Task: estimate the r2SCAN with HSE06 band edges result for a vacant Pd site (Va(Pd)) in PdSeO4 (space group C2/c) (remark: further charges may be stable).
Answer: zero phonon line (electron capture at charge -1) 1.22 eV, relaxation energy (electron capture at charge -1) 0.73 eV, mean phonon energy (electron capture at charge -1) 40 meV, lower bound on the Huang Rhys factor (electron capture at charge -1) 18.5 and classical barrier to nonradiative capture (electron capture at charge -1) 0.08 eV

Q: What does r2SCAN+rVV10 with HSE06 band edges give for a vacant Sc site (Va(Sc)) in Rb2TbScTe4 (space group P2/m) (remark: further charges may be stable)?
A: The zero phonon line (electron capture at charge -2) is 0.76 eV, the relaxation energy (electron capture at charge -2) is 0.27 eV, the mean phonon energy (electron capture at charge -2) is 15 meV, the lower bound on the Huang Rhys factor (electron capture at charge -2) is 17.9, the classical barrier to nonradiative capture (electron capture at charge -2) is 0.23 eV and the emission peak if radiative (electron capture at charge -2) is 0.49 eV.

Task: estimate the r2SCAN with HSE06 band edges result for Ni on Zn's site in Cd2ZnS3 (space group Imm2).
Answer: zero phonon line (electron capture at charge +1) 2.06 eV, relaxation energy (electron capture at charge +1) 0.32 eV, mean phonon energy (electron capture at charge +1) 31 meV, lower bound on the Huang Rhys factor (electron capture at charge +1) 10.2, classical barrier to nonradiative capture (electron capture at charge +1) 2.40 eV and emission peak if radiative (electron capture at charge +1) 1.74 eV

Task: estimate the r2SCAN with HSE06 band edges result for Cr on Cu's site in Cu3Ga3SiSe8 (space group P-4) (site 1a at 0 0 0).
Answer: zero phonon line (electron capture at charge +1) 1.05 eV, relaxation energy (electron capture at charge +1) 0.12 eV, emission peak if radiative (electron capture at charge +1) 0.93 eV and emission width at 300 K (electron capture at charge +1) 0.18 eV

Q: What does r2SCAN with HSE06 band edges give for a vacant Mg site (Va(Mg)) in MgBeSn2P4 (space group I-4) (remark: further charges may be stable)?
A: The zero phonon line (hole capture at charge -2) is 0.94 eV, the relaxation energy (hole capture at charge -2) is 0.12 eV, the mean phonon energy (hole capture at charge -2) is 29 meV, the lower bound on the Huang Rhys factor (hole capture at charge -2) is 4.3, the classical barrier to nonradiative capture (hole capture at charge -2) is 1.37 eV and the emission peak if radiative (hole capture at charge -2) is 0.82 eV.

Q: What does r2SCAN+rVV10 with HSE06 band edges give for interstitial Se in CdZnSe2 (space group P-4m2)?
A: The zero phonon line (electron capture at charge +1) is 1.56 eV, the relaxation energy (electron capture at charge +1) is 0.24 eV, the mean phonon energy (electron capture at charge +1) is 23 meV, the lower bound on the Huang Rhys factor (electron capture at charge +1) is 10.2, the classical barrier to nonradiative capture (electron capture at charge +1) is 1.83 eV and the emission peak if radiative (electron capture at charge +1) is 1.32 eV.

Task: estimate the r2SCAN with HSE06 band edges result for a Sr-on-Cs substitution (Sr(Cs)) in CsSbF4 (space group Pbam) (site multiplicity 4, Wyckoff letter h, frac. coords 0.14 0.76 0.5).
Answer: zero phonon line (hole capture at charge 0) 3.16 eV, relaxation energy (hole capture at charge 0) 2.69 eV, mean phonon energy (hole capture at charge 0) 25 meV, lower bound on the Huang Rhys factor (hole capture at charge 0) 106.6 and classical barrier to nonradiative capture (hole capture at charge 0) 0.02 eV

Q: What does r2SCAN with HSE06 band edges give for a F-on-O substitution (F(O)) in KNa2P3O9 (space group P-1) (Wyckoff position 2i (0.39, 0.11, 0.23))?
A: The zero phonon line (hole capture at charge -1) is 4.14 eV, the relaxation energy (hole capture at charge -1) is 2.11 eV, the mean phonon energy (hole capture at charge -1) is 54 meV, the lower bound on the Huang Rhys factor (hole capture at charge -1) is 38.8, the classical barrier to nonradiative capture (hole capture at charge -1) is 0.49 eV and the emission peak if radiative (hole capture at charge -1) is 2.03 eV.

Q: What does HSE06 hybrid DFT give for interstitial Fe in ZnTe (space group F-43m)?
A: The zero phonon line (electron capture at charge +2) is 1.99 eV, the relaxation energy (electron capture at charge +2) is 0.16 eV, the mean phonon energy (electron capture at charge +2) is 20 meV and the emission peak if radiative (electron capture at charge +2) is 1.83 eV.

Q: What does r2SCAN with HSE06 band edges give for C vacancy in B2CS (space group I-42d) (remark: further charges may be stable)?
A: The zero phonon line (hole capture at charge +1) is 1.14 eV, the relaxation energy (hole capture at charge +1) is 0.36 eV, the mean phonon energy (hole capture at charge +1) is 68 meV, the lower bound on the Huang Rhys factor (hole capture at charge +1) is 5.3, the classical barrier to nonradiative capture (hole capture at charge +1) is 0.42 eV and the emission peak if radiative (hole capture at charge +1) is 0.78 eV.

Task: estimate the r2SCAN with HSE06 band edges result for a vacant K site (Va(K)) in K2TiO3 (space group Cmcm) (remark: further charges may be stable).
Answer: zero phonon line (electron capture at charge 0) 4.21 eV, relaxation energy (electron capture at charge 0) 1.02 eV, mean phonon energy (electron capture at charge 0) 65 meV, lower bound on the Huang Rhys factor (electron capture at charge 0) 15.8, classical barrier to nonradiative capture (electron capture at charge 0) 2.48 eV and emission peak if radiative (electron capture at charge 0) 3.19 eV

Q: What does r2SCAN+rVV10 with HSE06 band edges give for a vacant Sr site (Va(Sr)) in SrThBr6 (space group Pmma)?
A: The zero phonon line (electron capture at charge -1) is 2.44 eV, the relaxation energy (electron capture at charge -1) is 1.07 eV, the mean phonon energy (electron capture at charge -1) is 17 meV, the lower bound on the Huang Rhys factor (electron capture at charge -1) is 62.3, the classical barrier to nonradiative capture (electron capture at charge -1) is 0.43 eV and the emission peak if radiative (electron capture at charge -1) is 1.36 eV.

Task: estimate the r2SCAN with HSE06 band edges result for a N-on-O substitution (N(O)) in Ba2Y2O5 (space group C2/m) (Wyckoff position 4i (0.34, 0, 0.62)).
Answer: zero phonon line (electron capture at charge 0) 2.52 eV, relaxation energy (electron capture at charge 0) 0.98 eV, mean phonon energy (electron capture at charge 0) 45 meV, lower bound on the Huang Rhys factor (electron capture at charge 0) 21.6 and emission peak if radiative (electron capture at charge 0) 1.55 eV

Task: estimate the r2SCAN with HSE06 band edges result for N on O's site in Ag2PO3F (space group C2/c) (site 8f at 0.18 0.34 0.32) (remark: further charges may be stable).
Answer: zero phonon line (hole capture at charge -1) 1.54 eV, relaxation energy (hole capture at charge -1) 0.44 eV, classical barrier to nonradiative capture (hole capture at charge -1) 0.69 eV and emission peak if radiative (hole capture at charge -1) 1.10 eV

Q: What does r2SCAN with HSE06 band edges give for a Nb-on-Zr substitution (Nb(Zr)) in ordered Hf0.75Zr0.25O2 (space group P-1)?
A: The zero phonon line (hole capture at charge 0) is 3.67 eV, the relaxation energy (hole capture at charge 0) is 0.77 eV, the mean phonon energy (hole capture at charge 0) is 77 meV, the lower bound on the Huang Rhys factor (hole capture at charge 0) is 10.0 and the emission peak if radiative (hole capture at charge 0) is 2.90 eV.

Q: What does r2SCAN with HSE06 band edges give for a Ni-on-Sc substitution (Ni(Sc)) in brownmillerite Sr2ScGaO5?
A: The zero phonon line (electron capture at charge 0) is 2.41 eV, the relaxation energy (electron capture at charge 0) is 1.08 eV, the mean phonon energy (electron capture at charge 0) is 74 meV, the lower bound on the Huang Rhys factor (electron capture at charge 0) is 14.6, the classical barrier to nonradiative capture (electron capture at charge 0) is 0.42 eV and the emission peak if radiative (electron capture at charge 0) is 1.34 eV.